Calculated properties

We ran r²SCAN+U on Ca3Cu3(PO4)4 (P21/c) and found that its Curie temp. is 2.9 K, its magnetic transition temperature (MFA) is 24 K, its Curie–Weiss θ is -17 K and its magnon band width is 12 meV. Experimentally, it has a Curie temperature of 0.8 K (3D ordering of ferrimagnetic chains with net moment). We ran r2SCAN meta-GGA on YSc2Ga2 (P4/mbm) and found that its Curie temp. is 22 K, its magnetic transition temperature (MFA) is 39 K, its Curie–Weiss θ is 39 K and its magnon band width is 336 meV. When GdScCCl2 (P3m1) is calculated with r²SCAN+rVV10, the Curie temp. is 7.5 K, the magnetic transition temperature (MFA) is 17 K, the Curie–Weiss θ is 17 K and the magnon band width is 1.9 meV. When Mg2Cr3O8 (P-1) is calculated with r²SCAN+U, the Curie temp. is 112 K, the magnetic transition temperature (MFA) is 236 K, the Curie–Weiss θ is 234 K, the magnon band width is 112 meV, the magnon stiffness constant D is 58 meV Å² and the A_exch is 1.0 pJ/m.